Computed values

r2SCAN+rVV10 predicts that tetragonal HgCdTe2 (100) [zincblende (110)]/tetragonal cadmium silicon arsenide (110) has a W_sep of 0.53 J m-2, a minimum distance across the interface d_min of 2.43 angstrom and a potential step due to the interface dipole of -0.22 eV.